| Formula | Space group | Case | Theory | Remark | Result | observed |
|---|---|---|---|---|---|---|
| Sc2Ni | Pnma | - | DFT-r2SCAN | - | mean atomic volume 18.7 Å3/atom | - |
| Rb3MnFeSe4 | Cmm2 | - | DFT-HSE06 | - | theoretical minimum direct band gap 2.20 eV | - |
| HoGa2 | P6/mmm | - | DFT-r2SCAN | - | crystallographic density D_x 8.25 g/cc; signed distance to the hull of all other phases (positive above) -76 meV atom⁻¹; total density of states (TDOS) at E_F 0.35 per eV per atom | - |
| TiPdAs | Pnma | - | DFT-PBE | - | mean atomic volume 15.8 Å3/atom | - |
| ThTe | P-6m2 | - | r2SCAN+rVV10 | - | second-highest principal plasma energy divided by the highest 1 | - |
| PtHg4 | Im-3m | - | DFT-PBEsol | - | ρ(300 K) 20.6 micro-ohm cm | - |
| CrWO4 | P-1 | - | DFT-PBE | - | crystallographic density D_x 7.84 g/cc; signed distance to the hull of all other phases (positive above) 49 meV atom⁻¹; atomization energy per atom 6.17 eV/atom | - |
| NaBeN | P63/mmc | - | DFT-r2SCAN | - | crystallographic density D_x 2.57 g/cc; signed distance to the hull of all other phases (positive above) 74 meV atom⁻¹; atomization energy per atom 3.89 eV/atom | - |
| C54 TiGe2 | - | - | DFT (LDA) | doubtful: it includes the strain energy of another functional's geometry | formation enthalpy -0.52 eV/atom | - |
| TaO2F | P4/mmm | -1.2% uniaxial strain parallel to [001] | DFT-PBE | without LO-TO splitting | maximum zone-center phonon frequency (no LO-TO splitting) 516 cm⁻¹ | - |
| BaMn5O6 | C2 | - | r2SCAN+U | - | crystallographic density D_x 4.82 g/cc; signed distance to the hull of all other phases (positive above) 80 meV atom⁻¹ | - |
| Mg2ZnP2 | P3m1 | - | DFT-HSE06 | - | theoretical band-gap energy 1.65 eV | - |
| TiTaWVC2 | Pm | 1 + 1 superlattice | SCAN | doubtful: it includes the strain energy of another functional's geometry | formation enthalpy -0.52 eV/atom | - |
| K2CN2 | C2/m | - | r2SCAN+rVV10 | - | rigidity modulus 15 GPa; Young modulus 39 GPa | - |
| Cu2BeF6 | P2_1/c | - | r2SCAN+rVV10 | - | crystallographic density D_x 4.26 g/cc; atomization energy per atom 4.28 eV/atom | - |
| KNb(CN)4 | P422 | - | DFT-PBEsol | - | maximum local moment m_max 0.65 μB; magnetisation μ_0M 0.00 T; energy of the lowest non-ferromagnetic order relative to the ferromagnetic state -47 meV per magnetic atom | - |
| Li2MgIn3 | Pmma | - | a learned potential, which relaxed it where DFT didn't | - | MLIP equilibrium volume V_0 20.25 Å3/atom; formation energy ΔE_f predicted by a machine-learned interatomic potential (MLIP) for its own relaxed structure -0.231 eV/atom; MLIP hull distance at the MLIP-optimized geometry 30 meV atom⁻¹ | - |
| ordered Ta0.5Nb0.5 | P4/nmm | - | PET-OMAD-S (machine-learned potential) | - | min. optical phonon freq. at Γ (imag. as negative) 97.08 cm⁻¹ | - |
| BaMgPb | P4/nmm | - | DFT-r2SCAN | - | crystallographic density D_x 5.97 g/cc; atomization energy per atom 2.83 eV/atom; total density of states (TDOS) at E_F 0.08 per eV per atom | - |
| TiFe2Ir | F-43m | - | DFT-r2SCAN | - | mean atomic volume 13.4 Å3/atom | - |
| TiAgAl2 | P4/mmm | - | DFT-PBEsol | - | ρ(300 K) 12.4 micro-ohm cm | - |
| ordered Mg0.5Hg0.5O | R-3m | - | r2SCAN+rVV10 | - | DOS effective mass of electrons m_de 1.84 m_0; electron effective mass in the lightest direction 0.36 m_0; largest principal value of the conduction-band effective mass tensor 1.17 m_0; CB to CB+1 separation ΔE at the CBM k-point 3.24 eV; hole DOS mass 4.36 m_0; smallest principal effective mass of holes 1.40 m_0 | - |
| SiO2 | R-3 | - | DFT-r2SCAN | - | rigidity modulus 13 GPa; Young modulus 28 GPa | SiO2 (amorphous, fused silica): shear modulus 31.4 GPa; SiO2 (amorphous, vitreous): Young's modulus 73 GPa (298 K) |
| CaF2 | Fm-3m | under biaxial strain of +0.5% in the (111) plane | DFT-PBE | - | CBM effective mass 0.56 m_0 | - |
| ordered Ba0.5Sr0.5Al4 | P4/mmm | - | r2SCAN, for the best-conducting or the mean polarisation | - | energy ħω_pl of the lowest plasma resonance (highest-conductivity or mean polarisation) 12.33 eV | - |
| GaAl2As3 | Imm2 | -3.6% uniaxial deformation along [100], cell otherwise fixed | mBJ | - | directionally averaged hole effective mass (harmonic mean) 0.273 m_0 | - |
| Mg3WO6 | R3 | - | DFT-HSE06 | - | theoretical band-gap energy 4.85 eV | - |
| TaWB2 | Amm2 | - | DFT-r2SCAN | - | rigidity modulus 216 GPa; Young modulus 532 GPa | - |
| Ni3Cd2S2 | R-3m | - | DFT-r2SCAN | - | signed distance to the hull of all other phases (positive above) 57 meV atom⁻¹; total density of states (TDOS) at E_F 0.38 per eV per atom | - |
| Zr2TiO3 | P-62m | - | DFT-r2SCAN | - | rigidity modulus 129 GPa; Young modulus 324 GPa | - |
| ZnMoO4 | P-43m | - | r2SCAN+D4 | - | net spin moment 0.00 μB/atom | - |
| ScOF | I4/mmm | - | DFT-HSE06 | - | net spin moment 0.00 μB/atom | - |